Simulation summary

Calculations on I41/a HfGeO4(001) on P63mc CdS(11-20) with r2SCAN+rVV10 with HSE06 band edges yield a valence offset (film less substrate) of -2.02 eV and a conduction offset (film less substrate) of 2.03 eV. With DD-RSH-CAM, we obtain for CsBrF6 in R-3m a calculated smallest direct gap of 8.155 eV.